formula, symmetry, functional, Hubbard-I f-to-conduction-band excitation energy [eV]
LaSmAl, Pnma, GGA-PBEsol, 5.4